Simulation summary

r2SCAN+rVV10 run on amorphous Si66B27Ca7 oxynitride with 19% N (remark: a learned potential made the glass) finished: harmonic heat capacity (500 K) = 1.01 J/(g K), harmonic heat capacity (600 K) = 1.08 J/(g K)
r2SCAN meta-GGA run on orthorhombic PrPd₂Ga (Pnma) finished: electrons per atom (filled shells, Pr 5d) = 2.1, band centre from the Fermi level (filled shells, Pr 5d) = -2.50 eV, electrons per atom (filled shells, Pd 4d) = 9.3, band centre from the Fermi level (filled shells, Pd 4d) = -3.20 eV, electrons per atom (filled shells, Ga 4s) = 1.2, band centre from the Fermi level (filled shells, Ga 4s) = -6.80 eV
r2SCAN meta-GGA run on tetragonal Ca₂PdIn₈ (P4/mmm) finished: quadrupole coupling size (Pd) = 12.2 MHz, highest NQR line (Pd) = 3.67 MHz
DFT-LDA run on MgSn2Sb2 (Cmc21), (010) surface, 8.6 Å film finished: surface ionization energy = 4.56 eV
r2SCAN + spin-orbit coupling run on monoclinic Na₂SnSe₃ (P2₁/c) finished: r2SCAN gap with the coupling = 1.78 eV
HSE06 hybrid DFT run on trigonal Fr₂KI₃ (P3̄m1), P3m1 ordered phase, 17% dissimilar pairs finished: formation energy = -1.67 eV/atom
r2SCAN+U run on rhombohedral BaNi(SeO₄)₂ (R3̄), T/K = 600 finished: lattice thermal conductivity within one 100 nm grain (a) = 1.5 W/(m K), lattice thermal conductivity within one 100 nm grain (b) = 1.5 W/(m K), lattice thermal conductivity within one 100 nm grain (c) = 0.98 W/(m K)
r2SCAN + spin-orbit coupling run on tetragonal V₄CrCo (P4/mmm) finished: spin magnetisation = 0.11 T
r2SCAN shifted to the HSE06 gap run on Na2LiAlH6 (R-3) finished: refractive index at long wavelengths = 1.79, electronic permittivity = 3.22, refractive index at 589 nm = 1.84, birefringence at long wavelengths = 0.003, birefringence at 589 nm = 0.004, Abbe number = 25
DFT (PBEsol) run on trigonal BaAgAlF₆ (P312), pressure: 6 GPa finished: median energy of the optical transitions = 13.33 eV
PBEsol+DMFT run on cubic Cu₆ZnO₈ (Fm3̄m) finished: largest lasting moment of a d shell in the paramagnet = 0.382 μB, largest instantaneous moment of a d shell = 0.881 μB, mass enhancement of the quasiparticles = 2.899
r2SCAN meta-GGA run on cubic EuIrAgH₆ (F4̄3m) finished: electron density of states mass = 0.66 m_e, effective density of conduction states at 300 K = 1.4e+19 per cm³, distance to the next conduction band of its spin = 1.89 eV, distance to the conduction bottom of the other spin = 0.15 eV, distance to the next valence band of its spin = 0.00 eV, distance to the valence top of the other spin = 2.95 eV
r2SCAN meta-GGA run on Ca3Rh2Ge4 (C2/m) finished: elastic constant (C46) = 1.2 GPa
r2SCAN meta-GGA run on monoclinic Ag₂ReF₇ (C2/c) finished: magnetic moment = 0.00 μB/atom
r2SCAN meta-GGA run on double perovskite Sr₂YSbO₆, self-localized hole finished: trapping energy = 0.66 eV, level above valence band = 1.90 eV, distortion energy = 1.24 eV
PET-OMat-S (machine-learned potential) run on orthorhombic GaAlB₂Sb₄ (Pmm2) finished: lowest optical phonon at the zone centre (negative if imaginary) = 62.86 cm⁻¹
r2SCAN meta-GGA run on hexagonal Gd₂Ni₁₂P₇ (P6̄) (remark: metallic, and in good metals electrons carry most of the heat) finished: bulk over shear modulus = 2.32, longitudinal sound speed = 6.01 km/s, transverse sound speed = 3.14 km/s, mean sound speed = 3.52 km/s, Debye temperature = 454 K, minimum lattice thermal conductivity = 1.3 W/(m K)
r2SCAN+D3(BJ)-ATM+SOC run on rhombohedral AcRhH₆ (R3̄m), (0001) biaxial strain, ε∥ = -3%, ε⊥ = 0 finished: energy relative to the unstrained cell = 10.57 meV/atom, mean in-plane stress, positive in tension = -6.046 GPa
r2SCAN+rVV10 run on C14H20O6 (P-1) finished: electron mass (along a) = 6.5 m_e, electron mass (at 15° from [111]) = 47 m_e
DFT (PBEsol) run on SrInO6I (P312) finished: static dielectric constant = 9.6
r2SCAN+rVV10 run on orthorhombic BaMgS₂ (Pnma) finished: hydrostatic bulk modulus = 46.2 GPa
DFT-LDA run on monoclinic Ti₂CdCl₄ (C2/m), pressure: 2 GPa finished: lowest optical phonon at the zone centre (negative if imaginary) = 15.49 cm⁻¹
r2SCAN meta-GGA run on WTiO₄, thin film exposing the (110) face, approximately 7 Å in thickness, {100}-oriented in the parent tetragonal frame, selenium in place of the outermost oxygen finished: computed smallest direct gap = 0.326 eV
r2SCAN+rVV10 with HSE06 band edges run on I41/amd Sn(110) on P-4m2 Si3Ge(210) [diamond structure (310)] (remark: this method failed a lab check: a barrier's change between two metals on one substrate) finished: electron barrier = 0.52 eV, hole barrier = 0.31 eV